Calculated properties

[r2SCAN meta-GGA] cubic CaMn7O12: crystal density = 5.14 g/cm³, E_compound − E_competing phases = -8 meV per atom, atomisation energy per atom = 5.17 eV atom⁻¹, electronic density of states at the Fermi level N(E_F) = 0.13 per eV per atom
[r²SCAN+U] NiPtRhIrO6 (R3): crystal density = 10.06 g/cm³, E_compound − E_competing phases = 144 meV per atom
[r2SCAN meta-GGA] EuPd2Sn2 (P4/nmm): crystal density = 8.82 g/cm³
[r2SCAN meta-GGA] Hf2Ta2N5 (C2/m): crystal density = 12.38 g/cm³, E_compound − E_competing phases = 69 meV per atom, atomisation energy per atom = 7.39 eV atom⁻¹, electronic density of states at the Fermi level N(E_F) = 0.26 per eV per atom
[r2SCAN meta-GGA] FeCo3 (Fm-3m): crystal density = 8.64 g/cm³, E_compound − E_competing phases = 29 meV per atom, atomisation energy per atom = 4.79 eV atom⁻¹, electronic density of states at the Fermi level N(E_F) = 0.89 per eV per atom
[r2SCAN meta-GGA] HfZrNi4B4 (Cmmm): crystal density = 8.925 g/cm³, mean NN distance = 2.082 Å, lattice constant a = 4.834 Å, lattice constant b = 8.721 Å, unit-cell edge length c = 4.835 Å, Hf–neighbour distance averaged over the 16 closest atoms = 2.672 Å
[r2SCAN meta-GGA] Ru3Au5 (Pmn21): crystal density = 16.45 g/cm³, E_compound − E_competing phases = 51 meV per atom, atomisation energy per atom = 4.45 eV atom⁻¹, electronic density of states at the Fermi level N(E_F) = 0.48 per eV per atom
[B3LYP] CaCd15Se16 (Im-3m): crystal density = 6.34 g/cm³, E_compound − E_competing phases = 225 meV per atom